{"compound": "K2CdGeTe4", "space_group": "I-42m, no. 121", "method": "MACE-MPA-0 (machine-learned potential)", "volume per atom [A^3/atom]": 35.8}
{"compound": "SmAuAs2", "space_group": "Pnma, no. 62", "method": "r2SCAN", "abs. cross section per particle volume (small sphere in water, 400–700 nm) [μm²/μm³]": 11, "abs. cross section per particle volume (small sphere in water, 700–1350 nm) [μm²/μm³]": 3.4}
{"compound": "SbAs2", "space_group": "C2/m, no. 12", "method": "r2SCAN+rVV10", "Sb 5s orbital occupancy per atom": 1.8, "DOS-weighted average of E − EF over occupied Sb 5s states [eV]": -9.47, "Sb 5p orbital occupancy per atom": 3.1, "DOS-weighted average of E − EF over occupied Sb 5p states [eV]": -3.70, "As 4s orbital occupancy per atom": 1.8, "DOS-weighted average of E − EF over occupied As 4s states [eV]": -11.20}
{"compound": "Bi-2201 (Sr2Bi2CuO6)", "space_group": "Cccm, no. 66", "method": "HSE06", "calculated band gap [eV]": 0.00}
{"compound": "PbMn2Cl6", "space_group": "P-31m, no. 162", "method": "PBEsol+DMFT", "largest screened d-shell local moment in the paramagnetic phase [μB]": 4.865, "maximum equal-time d-shell moment [μB]": 4.878}
{"compound": "zinc-blende BeSe", "space_group": "F-43m", "method": "full matrix elements in PBEsol, on HSE06's bands", "μp (full-matrix-element calculation) [cm²/Vs]": 260}
{"compound": "SrSn3O7", "space_group": "P-1, no. 2", "method": "HSE06", "calculated lowest direct bandgap [eV]": 2.60, "calculated band gap in the presence of spin-orbit coupling [eV]": 2.39}
{"compound": "FeRh3", "space_group": "P63/mmc, no. 194", "method": "PBEsol", "remark": "not the ground state", "volume per atom [A^3/atom]": 13.1}